Crystal	Functional	Remark	CBO (film relative to the substrate) [eV]
SrO(100) on a Bi2GeTe4(0001) substrate	r2SCAN+rVV10 with HSE06 band edges	-	4.13
CuGaSe2(110) on a BeTe(110) substrate	r2SCAN+rVV10	this method missed its lab check	-1.34
Fd-3m Si(110) on F-43m ZnS(110)	r2SCAN+rVV10	this method missed its lab check	-0.49
F-43m CdSe(110) on F-43m AlSb(110)	r2SCAN+rVV10	this method missed its lab check	-1.43
IrAs3(100) on a Cu2ZnGeTe4(001) substrate	r2SCAN+rVV10 with HSE06 band edges	-	0.96
Cu2O(110) on a Cu2CdGeTe4(110) substrate	r2SCAN+rVV10 with HSE06 band edges	-	0.95
Sb2TeSe2(0001) on a Cu2O(111) substrate	r2SCAN+rVV10 with HSE06 band edges	-	-1.21
cubic GaN(110) on a BP(110) substrate	r2SCAN+rVV10 with dielectric-dependent hybrid r2SCAN band edges	this method missed its lab check	-0.78